Simulation summary

[PBEsol+DMFT at 600 K with a fixed double counting, paramagnetic] Fe2Ni intermetallic in Cmcm: paramagnet's gap by DMFT = 0.0 eV, largest instantaneous local moment along one axis by DMFT = 2.54 μB, paramagnet's largest lasting local moment along one axis by DMFT = 2.14 μB
[hybrid DFT (HSE06)] BN in P63/mmc, B 1s core electrons: binding energy from the valence band top = 188.08 eV
[HSE06 + spin-orbit coupling] Cd2Sn2Sb3As in C2, holes: Seebeck coefficient at 600 K (doping 1e+18 per cm³) = -30 μV/K, Seebeck coefficient at 600 K (doping 1e+19 per cm³) = 212 μV/K, Seebeck coefficient at 600 K (doping 1e+20 per cm³) = 134 μV/K
[r2SCAN+rVV10] CrRhPtPd in P4mm (remark: doubtful: it includes the strain energy of another functional's geometry): formation energy = -0.2 eV per atom
[rev-vdW-DF2] HfS3SnTe in P3m1 (remark: doubtful): density of states within about 0.4 eV of the Fermi level = 0.264 states/eV per atom
[DFT (r2SCAN)] ScRhAl intermetallic in P-62m: formation energy = -0.9 eV per atom
[r2SCAN+U] NaCeTiO4 in P4/nmm: mean Bader charge (Na) = 0.89 e, mean Bader charge (Ce) = 2.11 e, mean Bader charge (Ti) = 2.31 e, mean Bader charge (O) = -1.33 e
[DFT (r2SCAN)] MnCoIrSn intermetallic in F-43m: states at Fermi level with spin-orbit coupling = 0.30 per eV per atom
[DFT (r2SCAN)] Pd8AuAs2 in C2/m: absorption of a small sphere in water (400 to 700 nm) = 19 μm²/μm³, absorption of a small sphere in water (700 to 1350 nm) = 5.3 μm²/μm³
[DFT (r2SCAN)] BrEuO3Te in Pnma: other spins edge below the valence band top = 0.20 eV, other spins edge above the conduction band bottom = 3.76 eV
[r2SCAN+U and HSE06] FeMgO12P4 in C2/c: strongest infrared line = 1004 cm-1, strongest infrared line's intensity = 2464 km/mol, total infrared intensity = 12827 km/mol, highest polar longitudinal frequency = 1374 cm-1
[r2SCAN+rVV10 with HSE06 band edges] KTbS2 (potassium terbium sulfide) in R-3m, Cl atom occupying a S lattice site, in the growth limit that most favours this defect: formation energy with Fermi level in mid gap = -0.40 eV
[DFT (r2SCAN)] MnP-type IrSi in Pnma, +1% biaxial strain in the (001) plane: density of states within about 0.2 eV of the Fermi level = 0.437 states/eV per atom, energy relative to the unstrained cell = 3.216 meV/atom, mean in-plane stress, positive in tension = 3.654 GPa
[DFT (r2SCAN)] OSe5Zn6 in P31m: hole mass (harmonic mean over directions) = 0.328 m_e, highest zone-centre vibration of the computed cell = 433.9 cm⁻¹, energy of mixing from ZnO and ZnSe in the P63mc structure = 55.07 meV/atom
[r2SCAN+U] CrP4O11 in P21/c: mean Bader charge (Cr) = 1.61 e, mean Bader charge (P) = 3.88 e, mean Bader charge (O) = -1.56 e
[PET-OMat-S (machine-learned potential)] Fe4IrPdSi2 (iron iridium palladium silicide) in P-4m2: lowest optical phonon at the zone centre (negative if imaginary) = 82.24 cm⁻¹
[r2SCAN+rVV10] (HfO2)0.765(Al2O3)0.235 glass (remark: a learned potential made the glass): density = 7.561 g/cm³, Young's modulus = 149.461 GPa, mean coordination of the cations = 5.695, mean bond length = 2.015 Å, formation energy = -3.547 eV/atom
[DFT (r2SCAN)] Ge2Na2O7Zr in P-1: formation energy = -2.4 eV per atom
[r2SCAN+U+rVV10] F2O7Te2V2 in P-1: magnetisation = 0.14 T
[DFT (r2SCAN)] HfAsSe in Immm: electrons per atom (filled shells, Hf 5d) = 2.9, electrons per atom (filled shells, As 4s) = 1.6, band centre from the Fermi level (filled shells, As 4s) = -10.87 eV, electrons per atom (filled shells, As 4p) = 3.6, band centre from the Fermi level (filled shells, As 4p) = -3.03 eV, electrons per atom (filled shells, Se 4p) = 4.5
[r2SCAN with HSE06 band edges] cubic Sc2O3 in Ia-3, C on O's site: transition level above valence band (+2/+1) = 2.87 eV, transition level below conduction band (+2/+1) = 2.82 eV
[DFT (r2SCAN)] TiNi4Pt intermetallic in F-43m: site moments (Ti) = -0.19 μB, site moments (Ni) = 0.38 μB, site moments (Pt) = 0.12 μB
[r2SCAN+U] BMnO3 in C2/c: density = 4.13 g/cm³, energy above competing phases = -2 meV/atom
[DFT (r2SCAN)] La6AuZn2 intermetallic in Fmmm: states at Fermi level with spin-orbit coupling = 0.80 per eV per atom
[hybrid DFT (HSE06)] monoclinic ZrO2 in P21/c, Ga on Zr's site next to Ti on Zr's site (remark: the host may rearrange around Ga_Zr–Ti_Zr(+1); a level of Ga_Zr–Ti_Zr may be missing): transition level above valence band (+1/0) = 0.62 eV, transition level below conduction band (+1/0) = 4.59 eV
[DFT (r2SCAN)] K2Cu2HfS4 in C2/m: electron density of states mass = 0.74 m_e, effective density of conduction states at 300 K = 1.6e+19 per cm³, distance to the next conduction band = 1.50 eV, hole mass = 0.90 m_e, hole density of states mass = 2.1 m_e, effective density of valence states at 300 K = 7.4e+19 per cm³
[DFT (r2SCAN)] SmTb2YN4 (samarium terbium yttrium nitride) in P2/m: nearest neighbours (Tb–N) = 2.46 Å, nearest neighbours (Y–N) = 2.47 Å, nearest neighbours (Sm–N) = 2.49 Å
[DFT (r2SCAN)] AsClSr2 in R-3m: volume = 31 Å³ per atom
[hybrid DFT (HSE06)] RaAc2PtO5 (radium actinium platinum oxide) in P4/mbm: calculated least direct gap = 4.05 eV, calculated band gap with spin-orbit coupling = 3.52 eV, calculated least direct gap with spin-orbit coupling = 3.75 eV
[hybrid DFT (HSE06)] Nd3CuSiS7 in P63 (remark: 4f levels left out): calculated band gap = 2.5 eV
[DFT (r2SCAN)] Sc4Hf3TaN8 (scandium hafnium tantalum nitride) in R-3m: states at Fermi level with spin-orbit coupling = 0.25 per eV per atom, cohesive energy with spin-orbit coupling = 7.00 eV/atom
[HSE06 + spin-orbit coupling] Ba2BiS5Sb in Cmc21: undoped conductivity over relaxation time (c, 300 K) = 0.034 ×10¹⁸ per Ω m s, undoped conductivity over relaxation time (c, 600 K) = 0.67 ×10¹⁸ per Ω m s, undoped conductivity over relaxation time (c, 900 K) = 2.2 ×10¹⁸ per Ω m s